cubic HfO2 in Fm-3m
functional: r²SCAN
unit cell volume: 129.5 Å³
number of formula units Z: 4

Y2Ba2S5 in Ima2
functional: GGA-PBEsol
cell volume: 1059 Å³
number of atoms in the cell: 36

InGaO3 in R3c
functional: MACE-MPA-0 (machine-learned potential)
cell volume V (hexagonal axes): 342.9 Å³
number of formula units Z: 6

ThH2Br2 in Cmcm
functional: optB86b-vdW
conventional cell volume (Z = 4): 450.0 Å³

ScNbO4 in F-43m
functional: HSE
volume of the conventional unit cell: 676.7 Å³
number of formula units Z: 4

Pb7ZnZr8O24 in P1
functional: B3LYP
cell volume (40 atoms): 600.8 Å³

WMgSe4 in P2/c
functional: r²SCAN
volume of the unit cell (Z = 2): 284.1 Å³

TaNbMn4 in F-43m
functional: r²SCAN
unit cell volume: 336.2 Å³
number of atoms in the cell: 24

HfTiAs2Te2 in Imm2
functional: r²SCAN
volume of the unit cell (12 atoms): 257.0 Å³
volume per atom: 21.42 Å³

RuWO5 in Amm2
functional: GGA-PBEsol
unit cell volume (14 atoms): 179.4 Å³

Sc4GeTe3 in Cmmm
functional: r²SCAN
volume of the unit cell (16 atoms): 391.7 Å³

YRu2Ge2 in I4/mmm
functional: GGA-PBEsol
unit-cell volume (Z = 2): 173.2 Å³

KSbS2 in R-3m
functional: r2SCAN+rVV10
unit-cell volume (hexagonal axes): 307.8 Å³
number of formula units Z: 3

ScAsO3 in Pnma
functional: HSE
unit cell volume (Z = 4): 237.4 Å³

SnAu2Tl2S4 in Ibam
functional: GGA-PBE
cell volume V: 999.9 Å³
number of atoms in the cell: 36
volume per atom: 27.78 Å³

Hf3Sr4O10 in I4/mmm
functional: r2SCAN+rVV10
volume of the unit cell (34 atoms): 488.6 Å³

AlIn2Zr in I-4m2
functional: r2SCAN-L
cell volume (8 atoms): 167.1 Å³

Hf3Ru6InGa2 in Immm
functional: MACE-MPA-0 (machine-learned potential)
unit cell volume: 380.7 Å³
number of atoms in the cell: 24

Nb5TiC2As2 in Amm2
functional: r²SCAN
cell volume V (20 atoms): 292.5 Å³

WScMg2O6 in R3
functional: vdW-DF-cx
unit cell volume (hexagonal axes): 331.1 Å³
number of atoms in the cell: 30
volume per atom: 11.04 Å³

cubic BaZrO3 in Pm-3m
functional: SevenNet-l3i5 (machine-learned potential)
unit cell volume: 77.06 Å³
number of atoms in the cell: 5

AgKRbAs in P21/m
functional: r2SCAN+rVV10
volume of the conventional unit cell: 243.9 Å³
number of atoms in the cell: 8

PbIn in R-3m
functional: PET-OMat-S (machine-learned potential)
unit cell volume (hexagonal axes, 6 atoms): 179.9 Å³

Bi2Ru in Pnnm
functional: DFT-LDA
cell volume: 138.7 Å³
number of atoms in the cell: 6